* Ba2BN2F (space group Pnma, No. 62): r2SCAN unit-cell volume (24 atoms) 468.5 Å³
* NbY2S5 (space group P-1, No. 2): r2SCAN+rVV10 unit cell volume (Z = 4) 662.1 Å³